DFT results

Task: estimate the DFT (r2SCAN) result for AlTc3O12 [R3c].
Answer: distance to the next valence band 0.00 eV

Task: estimate the DFT (r2SCAN) result for Ba2F7Y [C2/c].
Answer: distance to the next valence band 0.00 eV

Q: What does r2SCAN+rVV10 give for BiMgInCl6 [P-31c]?
A: The distance to the next valence band is 0.35 eV.

Task: estimate the DFT (r2SCAN) result for Ca4N4Si [P21/c].
Answer: distance to the next valence band 0.01 eV

Q: What does r2SCAN+rVV10 give for CuRbS3Th [Cmcm]?
A: The distance to the next valence band is 0.00 eV.

Task: estimate the r2SCAN+rVV10 result for As2CdRa2 [Cmc21].
Answer: distance to the next valence band 0.11 eV

Q: What does DFT (r2SCAN) give for ordered Ge0.5Si0.5 [C2/m]?
A: The distance to the next valence band is 0.00 eV.

Task: estimate the r2SCAN+rVV10 result for C5H8N4O [P21/c].
Answer: distance to the next valence band 0.00 eV